Calculated properties

At the HSE level, hafnium iron nickel silicide (HfFeNiSi2) (space group I-4m2, tetragonal) (-0.8% axial strain in the [001] direction) shows a wavenumber of the lowest-lying optical phonon at the Brillouin zone centre (negative if imaginary) of 135.7 1/cm.

At the MACE-MPA-0 (machine-learned potential) level, Mg2SnSiP4 (space group I-4) shows a wavenumber of the lowest-lying optical phonon at the Brillouin zone centre (negative if imaginary) of 110.9 1/cm.

At the GGA-PBEsol level, Rb2MgSnSe4 (space group I-4) shows a wavenumber of the lowest-lying optical phonon at the Brillouin zone centre (negative if imaginary) of 32.63 1/cm, an average electronic part of the relative permittivity of 5.052, a long-wavelength refractive index n_∞ averaged over polarisation directions of 2.248 and a birefringence Δn (n_e − n_o) of -0.088.

At the PET-OMat-S (machine-learned potential) level, L10 FePt (space group P4/mmm, tetragonal) (+2% axial strain in the [100] direction) shows a wavenumber of the lowest-lying optical phonon at the Brillouin zone centre (negative if imaginary) of 154.8 1/cm.

At the PET-OMat-S (machine-learned potential) level, BeHg4SSe4 (space group R3m, rhombohedral) shows a wavenumber of the lowest-lying optical phonon at the Brillouin zone centre (negative if imaginary) of 18.03 1/cm.

According to PET-MAD-S 1.6 (machine-learned potential), thallium scandium cadmium fluoride (TlScCdF6) (space group P312, trigonal) has a wavenumber of the lowest-lying optical phonon at the Brillouin zone centre (negative if imaginary) of 50.75 1/cm.

At the SevenNet-l3i5 (machine-learned potential) level, HfInSe2 (space group R-3m) shows a wavenumber of the lowest-lying optical phonon at the Brillouin zone centre (negative if imaginary) of -31.24 1/cm.

According to PET-OMAD-S (machine-learned potential), chalcopyrite CuAlS2 (under biaxial strain of +1.5% in the (110) plane) has a wavenumber of the lowest-lying optical phonon at the Brillouin zone centre (negative if imaginary) of 77.94 1/cm.

At the r²SCAN level, the W-Ta compound W2Ta3 (space group C2/m, monoclinic) shows a wavenumber of the lowest-lying optical phonon at the Brillouin zone centre (negative if imaginary) of 110.1 1/cm.

According to r²SCAN, CsLaMo2O8 (space group P-3m1) has a wavenumber of the lowest-lying optical phonon at the Brillouin zone centre (negative if imaginary) of 35.75 1/cm, an average electronic part of the relative permittivity of 2.775, a long-wavelength refractive index n_∞ averaged over polarisation directions of 1.666 and a birefringence Δn (n_e − n_o) of -0.056.

At the GGA-PBEsol level, Ru3Al5 (space group Pmm2) shows a wavenumber of the lowest-lying optical phonon at the Brillouin zone centre (negative if imaginary) of 75.65 1/cm.

At the GGA-PBEsol level, the Au-Al compound Au4Al3 (space group I4/mmm, tetragonal) (under +1.8% shear between [110] and [001]) shows a wavenumber of the lowest-lying optical phonon at the Brillouin zone centre (negative if imaginary) of 40.82 1/cm.

At the r2SCAN+D3(BJ) level, AlPGeS (space group P3m1, trigonal) (at the lattice parameters of AlPSiS) shows a wavenumber of the lowest-lying optical phonon at the Brillouin zone centre (negative if imaginary) of 83.64 1/cm.

According to r²SCAN, Na3H2F (space group I4/mmm, tetragonal) has a wavenumber of the lowest-lying optical phonon at the Brillouin zone centre (negative if imaginary) of 130.7 1/cm.

In experiments on unstrained GeTe (R3m), the thermal conductivity is 8 W/(m K) (300 K). At the GGA-PBEsol level, alpha-GeTe (space group R3m, rhombohedral) (under biaxial strain of -2.4% in the (10-10) plane) shows a wavenumber of the lowest-lying optical phonon at the Brillouin zone centre (negative if imaginary) of 82.81 1/cm, an average lattice thermal conductivity at 300 K of 4.725 W/(m·K) and an orientation-averaged phonon thermal conductivity at 300 K for isotopically pure material of 4.833 W/(m·K).

At the MACE-MPA-0 (machine-learned potential) level, lutetium rhodium germanide (Lu2Rh3Ge) (space group R-3m, rhombohedral) shows a wavenumber of the lowest-lying optical phonon at the Brillouin zone centre (negative if imaginary) of 65.32 1/cm.

According to r²SCAN, TaRuP (space group F-43m) has a wavenumber of the lowest-lying optical phonon at the Brillouin zone centre (negative if imaginary) of 218.9 1/cm, an average lattice thermal conductivity at 300 K of 35.96 W/(m·K) and an orientation-averaged phonon thermal conductivity at 300 K for isotopically pure material of 37.05 W/(m·K).

According to GGA-PBEsol, Cs2KCo3Se6 (space group C2/m) (+2.4% biaxial strain in the (100) plane) has a wavenumber of the lowest-lying optical phonon at the Brillouin zone centre (negative if imaginary) of 41.04 1/cm.

At the HSE level, the Cd-Ir-Sn compound CdIr2Sn2 (space group P-3m1, trigonal) (under biaxial strain of +1% in the (0001) plane) shows a wavenumber of the lowest-lying optical phonon at the Brillouin zone centre (negative if imaginary) of 72.66 1/cm.

According to GGA-PBEsol, CsBC (space group P-6m2) has a wavenumber of the lowest-lying optical phonon at the Brillouin zone centre (negative if imaginary) of 122.8 1/cm.

At the SOGGA level, Al2TeSe4 (space group I4/m, tetragonal) (-2% axial strain in the [110] direction) shows a wavenumber of the lowest-lying optical phonon at the Brillouin zone centre (negative if imaginary) of 93.32 1/cm, an average electronic part of the relative permittivity of 10.55 and a long-wavelength refractive index n_∞ averaged over polarisation directions of 3.248.

At the GGA-PBEsol level, FrLaS2 (space group P63/mmc) (on the lattice of FrLuS2) shows a wavenumber of the lowest-lying optical phonon at the Brillouin zone centre (negative if imaginary) of 45.67 1/cm, an average electronic part of the relative permittivity of 5.943, a long-wavelength refractive index n_∞ averaged over polarisation directions of 2.438 and a birefringence Δn (n_e − n_o) of -0.070.

At the GGA-PBEsol level, Zn5STe4 (space group I-4) shows a wavenumber of the lowest-lying optical phonon at the Brillouin zone centre (negative if imaginary) of 64.13 1/cm.

At the r²SCAN level, CuCd2As2O8 (space group P-1) shows a wavenumber of the lowest-lying optical phonon at the Brillouin zone centre (negative if imaginary) of 70.78 1/cm.